Simulation summary

With r2SCAN+rVV10, we obtain for the francium americium telluride FrAmTe₂ in R-3m, No. 166 an Am local moment of 6.23 μ_B and a Te local moment of -0.18 μ_B.
With r2SCAN, we obtain for MgFeIr2 in P4/mmm a Fe local moment of 3.41 μ_B and an Ir local moment of 0.49 μ_B.